## CaZrAs (P4/nmm)
r2SCAN results
volume of the conventional unit cell: 140.2 Å³
number of atoms in the cell: 6

## Y5Pt6 (Cmmm)
r2SCAN results
volume of the conventional unit cell: 481.8 Å³
number of atoms in the cell: 22

## Cu2MoSe4 (Ama2)
r²SCAN+rVV10 results
cell volume V: 554.2 Å³
number of atoms in the cell: 28

## alpha-Sn (Fd-3m)
AM05 results
cell volume V (8 atoms): 282.1 Å³

## Co4STe3 (P4mm)
rev-vdW-DF2 results
unit cell volume: 154.2 Å³
number of formula units Z: 1
volume per atom: 19.28 Å³

## EuTiO3 (Pm-3m)
SevenNet-l3i5 (machine-learned potential) results
unit cell volume: 60.99 Å³
number of formula units Z: 1
volume per atom: 12.20 Å³

## Mg3Y3PdCu2 (P-62m)
SevenNet-0 (machine-learned potential) results
cell volume V: 193.9 Å³
number of formula units Z: 1
volume per atom: 21.54 Å³

## rubidium metaborate (R-3c)
revPBE results
unit cell volume (hexagonal axes, Z = 18): 1324 Å³